compound; space group; case; method; remark; result
NaCuF4; No. 14; -; r2SCAN; -; "c-axis hole mass mh,c 2.3 m0; hole mass along the b-axis 5.2 m0; hole effective mass perpendicular to the bc plane 12 m0"
C12H22N2O3S; No. 7; -; r²SCAN+rVV10; -; ΔE(VB1–VB2) 0.00 eV
Tl2SrTe2; No. 166; -; r²SCAN+rVV10 shifted to the HSE06 gap; -; "calculated onset energy in excess of the band gap Eg 0.90 eV; absorption threshold for vertical transitions at α = 10 μm⁻¹ 2.68 eV; direct optical absorption coefficient α at λ = 589 nm 0.15 per μm; ideal solar conversion efficiency of a 0.5 micron thick PV cell without phonon-assisted absorption 9.8 %"
Nd2InGe2; No. 127; -; r2SCAN; -; "absorption cross section per particle volume (C_abs/V) for a small sphere immersed in water, 400 to 700 nm 13 μm²/μm³; absorption cross section per particle volume (C_abs/V) for a small sphere immersed in water, 700 to 1350 nm 4.2 μm²/μm³"
ZnInON; No. 29; -; r²SCAN+rVV10; -; "shear elastic modulus 46 GPa; Young's modulus E 124 GPa"
Be(0001) on LaAlO3(10−14) (rhombohedral perovskite structure); -; -; r²SCAN+rVV10; this method failed its lab check; "work of separation 1.19 J/m²; interfacial work of adhesion (bounded above by 2γ of the metal) 1.19 J/m²; Young contact angle θY 114 °"
MnFe5Ni6; No. 65; -; MEAM (force field); -; "polycrystalline shear modulus in the Voigt-Reuss-Hill approximation 69.82 GPa; aggregate Young's modulus Y (VRH) 184.9 GPa; Poisson's ratio (Voigt–Reuss–Hill average) 0.324; longitudinal acoustic velocity (polycrystalline average) 5.712 km/s; polycrystalline shear wave velocity 2.912 km/s; Debye temperature (elastic) 429.9 K"
NbP4O12; No. 60; -; r2SCAN; -; average volume per atom 14 Å³/atom
Ti8CN2; No. 12; -; r2SCAN; metallic, and in good metals electrons carry most of the heat; "Pugh's ratio B/G 1.97; vl 7.60 km/s; transverse sound velocity 4.18 km/s; average elastic wave velocity vm 4.66 km/s; θ_Debye 581 K; minimum lattice thermal conductivity κ_min 1.6 W/m·K"
GdIrSi3; No. 107; -; r2SCAN; -; wavenumber of the lowest-lying optical phonon at the Brillouin zone centre (negative if imaginary) 97.74 1/cm
MnPdO4; No. 109; -; HSE06; -; calculated VBM–CBM gap 1.4 eV
K3Pm2BiSe6; C2/m; -; r²SCAN+rVV10; 4f levels left out; "ΔE_hull 0.0 meV/atom; ρ_calc 5.03 g/cm^3; SOC-corrected formation energy -1.646 eV atom⁻¹"
GdSI; No. 59; at a temperature of 600 K; r²SCAN+rVV10; -; "median phonon mean free path for heat conduction 3.2 nm; median group velocity vg of the heat carriers 1.5 km/s; median relaxation time τ of the heat carriers 2.2 ps"
Zr2VCr2N5; R3m; on the lattice of Ti2VCr2N5; PBEsol; -; calculated VBM–CBM gap 0.0 eV
LaN2; No. 15; -; r2SCAN; -; "single-crystal elastic constant C11 208 GPa; single-crystal elastic constant C12 71.0 GPa; single-crystal elastic constant C13 74.4 GPa; single-crystal elastic constant C22 153 GPa; single-crystal elastic constant C23 85.5 GPa; single-crystal elastic constant C33 151 GPa"
Ca3VN3; No. 63; at a temperature of 300 K; r2SCAN; -; "phonon frequency below which 50% of the heat is carried 74 1/cm; phonon frequency below which 90% of the heat is carried 229 1/cm"
Y3Mg3CuZnGa; P-6; -; r2SCAN; -; bulk elastic modulus 62 GPa
Ge2Se3; R-3m; -; r²SCAN+rVV10; -; "width of the hyperbolic region 0.30 eV; average interband dielectric loss factor ε″ over the 800–2500 nm band 14"
SnPtS2Te2; No. 156; under biaxial strain of +2% in the (0001) plane, other dimensions fixed; r²SCAN+D3(BJ); -; "DOS within ~0.2 eV of EF 0.265 states/eV per atom; total energy per atom referenced to zero strain 9.092 meV/atom; ⟨σ∥⟩ (tension positive) 2.692 GPa"
Cd2SnSiP4; I-4; -; r2SCAN; signs depend on the cell's orientation; "EO coefficient r41 -3.75 pm/V; EO coefficient r63 -3.66 pm/V; EO coefficient r51 0.88 pm/V; EO coefficient r13 0.78 pm/V"
CoSO4; No. 152; -; r²SCAN+U; -; mean Co spin magnetic moment including the spin polarization it induces 3 μ_B
Zr2CO; R-3m; -; PBEsol; -; calculated VBM–CBM gap 0.0 eV
FeAlGe; No. 107; neutral Ge antisite on the Fe site, 27 atoms/cell; r2SCAN; -; "mean radial shift ⟨Δr⟩ of the defect's first neighbours (negative if inward) 0.068 Å; largest displacement of a host atom 0.219 Å"
(11-23)-oriented Zr2RhAl3 surface; No. 166; -; r2SCAN; -; work function 4.0 eV